NiAs-type RhTe | DFT-PBEsol | in-plane ρ_0 × λ (⊥ c): 11.37 10⁻¹⁶ Ω m² | (ρλ)_c: 7.958 10⁻¹⁶ Ω m²
LaAs (Cmcm) | DFT-PBE | calculated energy band gap: 0.00 eV
TlPb2O2Cl3 (C2/m), (001) surface | optB86b-vdW | surface IP: 7.26 eV
Li5Co2F12 (P312) | r2SCAN+U | ΔH_f: -2.59 eV atom⁻¹
KMgBe3F9 (R3) | r2SCAN0 | total magnetic moment per atom: 0.00 μ_B/atom
B3N2P (Imm2) | DFT-PBEsol | atomic volume: 7.6 Å³/atom
YNiSi2 (Cmcm) | DFT-r2SCAN | α_sol (flat surface): 46 % | plasmonic figure of merit −ε′/ε″ at 633 nm: 0.00 | 633 nm reflectivity: 48 % | visible light transmittance of a film 10 nm thick: 26 % | polarization-dependent reflectance difference (633 nm): 6 points | ⟨ε_2^inter⟩ (λ = 800–2500 nm): 19.8
La2PoI4 (C2/m) | DFT-r2SCAN | ρ_calc: 5.93 g/cm^3 | ΔE vs. competing phases: 31 meV per atom | cohesive energy: 3.85 eV atom⁻¹
Li3Pd2H2 (I4/mmm) | DFT-r2SCAN | ΔH_f: -0.41 eV atom⁻¹
AuCu3-type TmIn3 | DFT-PBE | ρ_calc: 8.63 g/cm^3 | ΔE vs. competing phases: -59 meV per atom | density of states at the Fermi energy: 0.58 per eV per atom
Be2B2O3 (I41/amd) | DFT-r2SCAN | total magnetic moment per atom: 0.00 μ_B/atom
Mn2SiO4 (I-4) | DFT-r2SCAN | ρ_calc: 3.65 g/cm^3 | cohesive energy: 5.57 eV atom⁻¹; vs observed: Mn2SiO4 (tephroite (olivine type), Pnma): density 4.1545 g/cm³ (298 K, X-ray density, X-ray diffraction)
BiMnTe2I (R3m) | r2SCAN+rVV10 | total magnetic moment per atom: 0.00 μ_B/atom
Sr2SiO4 (C2/m) | DFT-PBE | atomic volume: 14.5 Å³/atom
NbOF3 (Cmcm) | r2SCAN+rVV10 | total magnetic moment per atom: 0.00 μ_B/atom
Y2Cu2I (P-6m2) | r2SCAN, from the Fermi surface | mean plasma frequency: 2.68 eV
WNiP (P-62m) | DFT-r2SCAN | ρ_calc: 12.45 g/cm^3 | ΔE vs. competing phases: 52 meV per atom | cohesive energy: 5.69 eV atom⁻¹ | density of states at the Fermi energy: 0.80 per eV per atom
Cs2ReF6 (P-3m1) | r2SCAN+rVV10 | ρ_calc: 5.74 g/cm^3 | ΔE vs. competing phases: -73 meV per atom | cohesive energy: 4.49 eV atom⁻¹
β-Mg2Si, -1.6% uniaxial strain along [111] | DFT-PBE | E_strain: 2.044 meV per atom | σ_uniaxial (tensile > 0): -1.828 GPa
K6AsOBr (F-43m) | vdW-DF-cx | atomic volume: 31.7 Å³/atom
SrNiCuSi (R3m) | DFT-r2SCAN | total magnetic moment per atom: 0.00 μ_B/atom
CdCN2 (R-3m), at 10 GPa | DFT (LDA) | calculated minimum direct band gap: 2.604 eV
ThNiSi2 (Cmcm) | r2SCAN, from the optical spectrum | conduction-electron plasma energy: 3.70 eV
ZnHfN2 (P3m1), gap: HSE06, wavelength: 589, thickness: 500 | r2SCAN with independent particles and HSE06's gap, at long wavelengths | independent-particle refractive index in the long-wavelength limit: 2.61 | static birefringence Δn (IPA): 0.159